First-principles data

We ran DFT-r2SCAN on monoclinic magnesium hafnium sulfide MgHf2S4 (space group C2/m) and found that its K_0 is 77 GPa.
When tetragonal intermetallic Yb3Ag2 (space group P4/mbm) is calculated with DFT-r2SCAN, the K_0 is 43 GPa.